Computed values

We ran r2SCAN meta-GGA on NaPdUSe3 [Cmcm] and found that its net moment is 0.0 μB per atom. We ran r2SCAN meta-GGA on Ru3CuGa4 [Pmmm] (remark: metallic, and in good metals electrons carry most of the heat) and found that its bulk over shear modulus is 2.21, its longitudinal sound speed is 5.54 km/s, its transverse sound speed is 2.95 km/s, its mean sound speed is 3.29 km/s, its Debye temperature is 412 K and its minimum lattice thermal conductivity is 1.1 W/(m K). We ran DFT-LDA on Sr4Al2Ge2AsP [Pm] and found that its onset of strong absorption (10 per μm) is 0.945 eV, its reflectance at 589 nm is 46.34 %, its refractive index at 589 nm is 3.757, its refractive index at 193 nm is 1.072 and its extinction coefficient at 193 nm is 1.827. We ran r²SCAN+U on Ba2LuUO6 [I4/m] and found that its mean Bader charge (Ba) is 1.58 e, its mean Bader charge (Lu) is 2.19 e, its mean Bader charge (U) is 2.76 e and its mean Bader charge (O) is -1.35 e.